Calculated properties

compound; symmetry; theory; remark; heat of formation [eV/atom]
rhombohedral NaPt4S8; R-3m, rhombohedral; r2SCAN; -; -0.52
tetragonal FeRhIr2; I4/mmm, tetragonal; r2SCAN; -; -0.09
orthorhombic Yb2Au; Pnma, orthorhombic; r2SCAN; -; -0.72
tetragonal SrZrPt2; P4/mmm, tetragonal; r2SCAN; -; -0.99
tetragonal CuCd2InS4; I-42m, tetragonal; BLYP+SOC; doubtful: it includes the strain energy of another functional's geometry; -0.58
tetragonal HgCaC4N4S4; I-4, tetragonal; vdW-DF3-opt1; -; -0.16
CoNi2Cu; P4/mmm; PBEsol; -; 0.01
chalcopyrite silver aluminium diselenide; -; r2SCAN; -; -0.74